Calculations on B2 C1 Si1 Zn1 (Pmn2₁, No. 31) with CHGNet 0.3.0 (machine-learned potential) yield a unit cell volume (Z = 2) of 130.3 Å³.
With MACE-MPA-0 (machine-learned potential), we obtain for Hf1 N5 Ti4 (I4/mmm, No. 139) a unit cell volume (20 atoms) of 202.2 Å³.
With revPBE, we obtain for CuNi2Sn (Fm-3m) a unit cell volume (Z = 4) of 221.8 Å³.
Calculations on KYS2 (R-3m) with GGA-PBEsol yield a unit cell volume (hexagonal axes, 12 atoms) of 300.7 Å³ and a volume per atom of 25.06 Å³.
With r2SCAN meta-GGA, we obtain for Bi2 Pd2 Ru1 Zr2 (I4/mmm, No. 139) a volume of the conventional unit cell (14 atoms) of 302.8 Å³.
Calculations on AgGa2AsSeS (C2221) with GGA-PBEsol yield a unit-cell volume (24 atoms) of 543.8 Å³.
Calculations on Bi7 Ge6 O24 Y1 (R3, No. 146) with r2SCANh yield a unit-cell volume (hexagonal axes, Z = 3) of 1728 Å³.
With r2SCAN+rVV10, we obtain for Ag2 Ca1 Se4 Si1 (I222, No. 23) a conventional cell volume (16 atoms) of 381.0 Å³.
With MACE-MPA-0+D3(BJ) (machine-learned potential), we obtain for Al1 P1 Se3 (C2/m, No. 12) a conventional cell volume (Z = 4) of 510.4 Å³.
With r2SCAN meta-GGA, we obtain for Zr2FeAl3 (R-3m) a unit cell volume (hexagonal axes, Z = 3) of 305.8 Å³.
With HSE06 hybrid DFT, we obtain for Ba1 La1 Nb1 O6 Sr1 (Cm, No. 8) a volume of the conventional unit cell (20 atoms) of 310.7 Å³.
With r2SCAN meta-GGA, we obtain for Mn1 Sc3 (Cmcm, No. 63) a cell volume V (Z = 4) of 355.8 Å³.
Calculations on Al2 N1 Ti6 (Fm3̄m, No. 225) with r2SCAN meta-GGA yield a cell volume V of 543.6 Å³ and a number of atoms in the cell of 36.
Calculations on Ag1 As1 Mn1 Te4 Zn1 (I4̄, No. 82) with GGA-PBEsol yield a volume of the conventional unit cell of 489.0 Å³ and a number of formula units Z of 2.
With r2SCAN meta-GGA, we obtain for N3 Ti2 Zr1 (Fddd, No. 70) a cell volume V of 998.4 Å³ and a number of formula units Z of 16.
With r2SCAN+rVV10, we obtain for Cd3 In2 Te6 (R3, No. 146) a unit-cell volume (hexagonal axes) of 1165 Å³ and a number of formula units Z of 3.
Calculations on tetragonal SrHfO3 (I4/mcm) with SCAN+rVV10 yield a volume of the conventional unit cell of 268.1 Å³ and a number of atoms in the cell of 20.
With PET-OMat-S+D3(BJ) (machine-learned potential), we obtain for Se (P3₂21, No. 154) a unit cell volume of 247.2 Å³, a number of atoms in the cell of 9 and a volume per atom of 27.47 Å³.
With r2SCAN meta-GGA, we obtain for Au1 Li3 Se2 (Ibam, No. 72) a cell volume V (24 atoms) of 468.7 Å³ and a volume per atom of 19.53 Å³.
Calculations on Zr3Ni2IrZn3 (P-62m) with r2SCAN meta-GGA yield a unit cell volume (Z = 1) of 142.9 Å³.
Calculations on ZnSnN2 (Pca21) with GGA-PBE yield a unit-cell volume (16 atoms) of 225.1 Å³.
With r2SCAN meta-GGA, we obtain for Ni1 Rb2 Se3 (Pnma, No. 62) a cell volume V (Z = 4) of 718.1 Å³.
With PET-OMat-S (machine-learned potential), we obtain for O1 Sn1 (Fm3̄m, No. 225) a volume of the unit cell (8 atoms) of 134.2 Å³.
Calculations on rhombohedral WS₂ with vdW-DF-cx yield a unit cell volume (hexagonal axes, Z = 3) of 159.0 Å³.
With PET-OMat-S+D3(BJ) (machine-learned potential), we obtain for Ac2 H2 Se1 Te1 (P3̄m1, No. 164) a cell volume of 132.7 Å³, a number of atoms in the cell of 6 and a volume per atom of 22.12 Å³.
Calculations on La1 Ni1 Sc2 (P4/mmm, No. 123) with r2SCAN meta-GGA yield a unit cell volume (Z = 1) of 91.41 Å³.
With r2SCAN+rVV10, we obtain for H2 I2 U1 (P3̄m1, No. 164) a volume of the conventional unit cell (Z = 1) of 105.3 Å³.
With GGA-PBE, we obtain for Li2CS2O (Cc) a unit-cell volume (24 atoms) of 382.4 Å³.
Calculations on Ag2AsPN4 (I-4) with HSE06 hybrid DFT yield a unit cell volume of 189.5 Å³ and a number of formula units Z of 2.
With r2SCAN+rVV10, we obtain for Cs2NaCeI6 (Fm-3m) a conventional cell volume of 1862 Å³, a number of formula units Z of 4 and a volume per atom of 46.55 Å³.
Calculations on Ba1 In6 Zr1 (P4/mmm, No. 123) with GGA-PBE yield a conventional cell volume (Z = 1) of 217.6 Å³.
Calculations on Co1 P1 (P6̄m2, No. 187) with PET-OMat-S (machine-learned potential) yield a conventional cell volume of 24.18 Å³, a number of formula units Z of 1 and a volume per atom of 12.09 Å³.